Computed values

Within r²SCAN, Rb3BiO3 (space group P2_13) (300 K) is found to have a 100 × F_cubic/F_harmonic at classical thermal displacements of 25, a percent 4-phonon contribution to τ⁻¹ of heat-carrying phonons of 19 and a coherences' conductivity κ_C as a percentage of total lattice thermal conductivity of 28.
Within r²SCAN, α-indium iodate (300 K) is found to have a 100 × F_cubic/F_harmonic at classical thermal displacements of 16, a percent 4-phonon contribution to τ⁻¹ of heat-carrying phonons of 18 and a coherences' conductivity κ_C as a percentage of total lattice thermal conductivity of 33.
Within r²SCAN, BaMg2Al2N4 (space group Cm) (600 K) is found to have a 100 × F_cubic/F_harmonic at classical thermal displacements of 19, a percent 4-phonon contribution to τ⁻¹ of heat-carrying phonons of 9 and a coherences' conductivity κ_C as a percentage of total lattice thermal conductivity of 8.
kieserite-type MgSeO4·H2O (space group C2/c) (300 K) was studied in r²SCAN, where its 100 × F_cubic/F_harmonic at classical thermal displacements equals 17.
Within r²SCAN, OsSbS (space group P21/c) (at 600 K) is found to have a 100 × F_cubic/F_harmonic at classical thermal displacements of 16, a percent 4-phonon contribution to τ⁻¹ of heat-carrying phonons of 6 and a coherences' conductivity κ_C as a percentage of total lattice thermal conductivity of 1.
SrGaAlS4 (space group P4/nbm) (at 600 K) was studied in r²SCAN, where its 100 × F_cubic/F_harmonic at classical thermal displacements equals 23, its percent 4-phonon contribution to τ⁻¹ of heat-carrying phonons equals 14 and its coherences' conductivity κ_C as a percentage of total lattice thermal conductivity equals 11.
Within r²SCAN, RbLaMo2O8 (space group P4/nnc) (at 300 K) is found to have a 100 × F_cubic/F_harmonic at classical thermal displacements of 14, a percent 4-phonon contribution to τ⁻¹ of heat-carrying phonons of 10 and a coherences' conductivity κ_C as a percentage of total lattice thermal conductivity of 18.
Within r²SCAN+rVV10, Ba3Zn2P4 (space group C2/m) (300 K) is found to have a 100 × F_cubic/F_harmonic at classical thermal displacements of 21, a percent 4-phonon contribution to τ⁻¹ of heat-carrying phonons of 6 and a coherences' conductivity κ_C as a percentage of total lattice thermal conductivity of 5.